DFT results

| Formula | Symmetry | Functional | Orientationally averaged refractive index in the long-wavelength limit | Double refraction (ne − no) |
|---|---|---|---|---|
| GaAl5N6 | P31m | PBEsol | 2.183 | 0.046 |